DFT-r2SCAN gives tetragonal Nb5GaSb2 (I4/mcm) a unit cell volume (Z = 4) of 584.3 Å³.